DFT results

In2SeS in R3m by r2SCAN+rVV10 -> bandgap pressure coefficient αP -146 meV/GPa, calculated hydrostatic deformation potential of the gap (dE_g/dlnV) 5.00 eV, calculated dE_g^dir/d ln V 2.36 eV, bulk modulus 34.1 GPa
C13H12N2O in P-1 by r2SCAN+rVV10 -> bandgap pressure coefficient αP -79.2 meV/GPa, calculated hydrostatic deformation potential of the gap (dE_g/dlnV) 1.04 eV, calculated dE_g^dir/d ln V 1.53 eV, bulk modulus 13.2 GPa